Calculated properties

crystal; symmetry; case; theory; binding energy (BE) of one additional O atom [eV]; volume occupied by a single inserted O atom [Å³]; change in total magnetic moment of the cell on adding one O atom [μ_B]
Al3 Co1; C2/m; O in an interstitial position; r²SCAN; 3.12; 5.0; 0.00